| Crystal | Space group | System | Method | Remark | Result | measured |
|---|---|---|---|---|---|---|
| tetragonal barium hafnium oxide (Ba4Hf3O10) | I4/mmm | - | a learned potential, quasi-harmonic to first order, at constant pressure, without any electrons' part, on a structure that the potential relaxed and DFT didn't | - | heat capacity at constant pressure at 300 K by a learned potential 359 J/(mol K) | - |
| cubic Au7Co intermetallic | Fm-3m | using the Ir7Co cell parameters | PBEsol+DMFT | - | electronic heat capacity coefficient γ 74.240 mJ/(mol K²) | - |
| Ba2CrNbO6 | P63/mmc | - | r²SCAN+U | - | isochoric heat capacity (50 K) 35 J/(mol K); isochoric heat capacity (100 K) 89 J/(mol K); isochoric heat capacity (200 K) 163 J/(mol K); isochoric heat capacity (298 K) 199 J/(mol K); isochoric heat capacity (600 K) 234 J/(mol K); isochoric heat capacity (1000 K) 244 J/(mol K) | - |
| rhombohedral titanium niobium oxide (TiNb3O6) | R-3 | - | r²SCAN+U | - | volume at 300 K 13.20 Å³/atom; density at 300 K 5.31 g/cm³; static bulk modulus 164 GPa; bulk modulus at 0 K 160 GPa; bulk modulus at 300 K 159 GPa; heat capacity at constant pressure at 300 K 192 J/(mol K) | - |
| monoclinic CrOSe | C2/m | - | r²SCAN | - | isochoric heat capacity (50 K) 10.8 J/(mol K); isochoric heat capacity (100 K) 29.4 J/(mol K); isochoric heat capacity (200 K) 52.8 J/(mol K); isochoric heat capacity (298 K) 62.7 J/(mol K); isochoric heat capacity (600 K) 71.4 J/(mol K); isochoric heat capacity (1000 K) 73.5 J/(mol K) | - |
| Ba2Pd4AuBi3 | P-4m2 | - | r²SCAN+rVV10 | - | energy above hull 28 meV/atom; cohesive energy 4.01 eV/atom; states at Fermi level 0.48 per eV per atom; unenhanced Sommerfeld coefficient 11.2 mJ/(mol K²); density 10.12 g/cm³; formation energy with spin-orbit coupling -0.614 eV/atom | - |
| Y6SbO12 | R-3 | - | r²SCAN | - | vibrational entropy (50 K) 21 J/(mol K); vibrational entropy (100 K) 89 J/(mol K); vibrational entropy (200 K) 251 J/(mol K); vibrational entropy (298 K) 390 J/(mol K); vibrational entropy (600 K) 684 J/(mol K); vibrational entropy (1000 K) 918 J/(mol K) | - |
| wurtzite ZnSe | P6_3mc | - | PBEsol | - | entropy at 298.15 K 72.80 J/(mol K) | ZnSe (F-43m): standard entropy 16.8 cal/(mol K) (298 K) |
| glassy silicon-tellurium-selenium (5 at.% Si, 49 at.% Te and 46 at.% Se) | - | - | r²SCAN+rVV10 | a learned potential made the glass | vibrational entropy at 300 K 5.65 k_B per atom; zero-point energy 22.1 meV/atom | - |
| tetragonal hafnium vanadium copper germanide (HfVCu2Ge4) | P4mm | - | r²SCAN | - | energy above hull 51 meV/atom; cohesive energy 4.54 eV/atom; states at Fermi level 0.21 per eV per atom; unenhanced Sommerfeld coefficient 3.92 mJ/(mol K²); density 8.93 g/cm³; formation energy with spin-orbit coupling -0.245 eV/atom | - |
| tetragonal NbPd2Zn3 intermetallic | P4/mmm | - | r²SCAN | - | energy above hull 50 meV/atom; cohesive energy 3.59 eV/atom; states at Fermi level 0.28 per eV per atom; unenhanced Sommerfeld coefficient 3.96 mJ/(mol K²); density 9.52 g/cm³ | - |
| orthorhombic YCu2Ga5 intermetallic | Immm | - | r²SCAN | - | energy above hull 73 meV/atom; cohesive energy 3.57 eV/atom; states at Fermi level 0.24 per eV per atom; unenhanced Sommerfeld coefficient 4.56 mJ/(mol K²); density 7.05 g/cm³ | - |
| tetragonal lanthanum palladium germanide (La8PdGe5) | I-4 | - | r²SCAN | - | energy above hull 31 meV/atom; cohesive energy 4.83 eV/atom; states at Fermi level 0.34 per eV per atom; unenhanced Sommerfeld coefficient 11.3 mJ/(mol K²); density 6.40 g/cm³ | - |
| MnP-type ZrTe | - | - | r²SCAN | - | energy above hull 25 meV/atom; cohesive energy 4.99 eV/atom; states at Fermi level 0.37 per eV per atom; unenhanced Sommerfeld coefficient 1.76 mJ/(mol K²); density 7.33 g/cm³; formation energy with spin-orbit coupling -1.005 eV/atom | - |
| Au-doped Ni3In (Au on 7/18 Ni sites) | - | - | r²SCAN | - | volume change on forming from the elements -10.78 %; heat of formation -0.0774 eV/atom; energy above competing phases 0.0522 eV/atom | - |
| cubic erbium copper antimonide (Er3Cu3Sb4) | I-43d | - | r²SCAN | - | isochoric heat capacity (50 K) 104 J/(mol K); isochoric heat capacity (100 K) 189 J/(mol K); isochoric heat capacity (200 K) 231 J/(mol K); isochoric heat capacity (298 K) 241 J/(mol K); isochoric heat capacity (600 K) 247 J/(mol K); isochoric heat capacity (1000 K) 249 J/(mol K) | - |